Computed values

When cubic Co3InB in Pm-3m is calculated with r²SCAN + spin-orbit coupling, the orbital moments (spins along a, Co) is 0.052 μB.
When orthorhombic MoGaGe in Fdd2 is calculated with DFT-r2SCAN, the states at the Fermi level is 0.59 per eV per atom.
When KSrAsO4 in P212121 is calculated with DFT-r2SCAN, the distance to the next valence band is 0.00 eV.
When the Ag 3d level in orthorhombic AgPSe in Pnma (reference: silver, in space group 225) is calculated with DFT-r2SCAN, the binding energy from the Fermi level is 368.34 eV, the binding energy shift is 0.04 eV, the initial state part of the shift is -0.48 eV and the screening part of the shift is 0.52 eV.
When monoclinic Ni8SiAs2 in C2/m is calculated with DFT-r2SCAN, the energy of formation is -0.26 eV/atom.
When melt-quenched amorphous SiO2–GeO2–Al2O3 (62.2 mol% SiO2, 26.7 mol% GeO2, 11.1 mol% Al2O3) is calculated with r²SCAN+rVV10 (remark: a learned potential made the glass), the density is 2.68 g/cm³.
We ran r²SCAN with HSE06 band edges on a vacancy on the Li sublattice in orthorhombic Li3AlF6 in Pna2_1 (Wyck. 4a, frac. coords. 0.13 0.65 0.49) (remark: further charges may be stable) and found that its unpaired electrons (charge 0) is 1 and its unpaired electrons (charge -1) is 0.00.
We ran r²SCAN+rVV10 with HSE06 band edges on orthorhombic Sb2Se3 in Pnma (remark: The perfect crystal gains by a distortion that a defect or a carrier set off in another calculation, so it is probably unstable at 0 K, and these numbers are for the undistorted form) and found that its p type limit above valence band is -0.20 eV.
We ran r²SCAN+rVV10 on monoclinic HfS2Cl2 in C2/m and found that its exfoliation energy is 14.7 meV/Å², its exfoliation energy is 55 meV/atom and its layer ionisation energy is 6.40 eV.
We ran DFT-r2SCAN on rhombohedral NiAl in R-3 and found that its states at the Fermi level per eV per atom of its element (Ni 3d) is 0.31 and its states at the Fermi level per eV per atom of its element (Al 3p) is 0.18.
Experimentally, Ga2O3 (C2/m) has a smallest direct gap of 4.9 eV (β, ARPES) and a band gap of 4.8 eV (approximate). When monoclinic Ga2O3 is calculated with DFT-HSE06, the calculated least direct gap is 4.20 eV and the calculated band gap with spin-orbit coupling is 4.18 eV.
When cubic KB6 in Pm-3m is calculated with DFT-r2SCAN, the contrast of the reflectance between polarisations at 555 nm is 0 points.